Calculated properties

Crystal	Space group	Case	Functional	Average outward displacement of the defect's nearest neighbors [Å]	Maximum atomic displacement in the host lattice [Å]
ordered Hf0.5Ti0.5VO4	Imm2, No. 44	neutral O vacancy (site 4 of 4), simulation box of 36 atoms	r2SCAN	0.254	0.341
PbB2O3F2	P31m, No. 157	neutral O vacancy, simulation box of 24 atoms	r2SCAN+rVV10	-0.220	0.302
AlPSSe3	P1, No. 1	neutral S vacancy, simulation box of 36 atoms	HSE06	-0.324	0.550
Ba7Bi3O2	I4/mmm	neutral Ba vacancy (site 2 of 3), 24-atom cell	r2SCAN	0.249	0.295
NbRu3Si2	P4/mmm, No. 123	neutral Ru on the Si site, simulation box of 24 atoms	r2SCAN	0.055	0.107
RuCo2Ni3Al6	Pmm2, No. 25	neutral Ni vacancy (next to 8 Al, 2 Co, 3 Ni and 1 Ru), simulation box of 24 atoms	PBEsol	-0.015	0.112
Nb2Mn3Rh	P63/mmc	neutral Nb-on-Rh antisite, 36-atom cell	r2SCAN	0.040	0.044
MnRuIrGa	R3m, No. 160	neutral Ru on the Ga site, simulation box of 32 atoms	PBEsol	0.036	0.229
TiCoAl5	P4/mmm	neutral Co-on-Al antisite (11-fold site), 28-atom cell	r2SCAN	-0.081	0.322
La3SeO3	R-3	neutral Se vacancy, 28-atom cell	r2SCAN	-0.029	0.035
Pd2AuBi4	R-3m, No. 166	neutral Pd on the Au site, simulation box of 28 atoms	r2SCAN	-0.070	0.111
PdSn2	Fm-3m	neutral Sn-on-Pd antisite, 24-atom cell	r2SCAN	0.167	0.167